We ran DFT (r2SCAN) on PtRh₆ (C2/m) and found that its 4d-projected local density of states at the Fermi level per eV per rhodium atom is 1.32 and its 5d-projected local density of states at the Fermi level per eV per platinum atom is 0.88.

When Ba2CaIn2Bi4 (C2/m) is calculated with r2SCAN+rVV10, the 5d-projected local density of states at the Fermi level per eV per barium atom is 0.13, the 3d-projected local density of states at the Fermi level per eV per calcium atom is 0.11, the 5s-projected local density of states at the Fermi level per eV per indium atom is 0.14, the 5p-projected local density of states at the Fermi level per eV per indium atom is 0.10, the 6s-projected local density of states at the Fermi level per eV per bismuth atom is 0.017 and the 6p-projected local density of states at the Fermi level per eV per bismuth atom is 0.21.

We ran DFT (r2SCAN) on Sr2AgSi3 (Fmmm) and found that its 4d-projected local density of states at the Fermi level per eV per strontium atom is 0.14, its 4d-projected local density of states at the Fermi level per eV per silver atom is 0.010 and its 3p-projected local density of states at the Fermi level per eV per silicon atom is 0.11.

When fcc scandium(III) hydride is calculated with DFT (r2SCAN), the 3d-projected local density of states at the Fermi level per eV per scandium atom is 0.72 and the 1s-projected local density of states at the Fermi level per eV per hydrogen atom is 0.007.